Formula, Symmetry, Case, Method, Remark, Result
rhombohedral B15BaK7Lu2O30, R32, -, DFT (r2SCAN), -, electron DOS mass mde 0.63 m_e; effective DOS Nc (T = 300 K) 1.3e+19 cm^-3; splitting between the lowest and second-lowest conduction bands 0.94 eV; mh* 5.0 m_e; mh* (DOS) 10 m_e; effective density of states in the valence band at 300 K 8e+20 cm^-3
monoclinic S6Sc5Y(010) slab, C2/m, 5.5 Å film, hybrid DFT (HSE06), doubtful: it includes the strain energy of another functional's geometry, specific surface energy 1.01 J m⁻²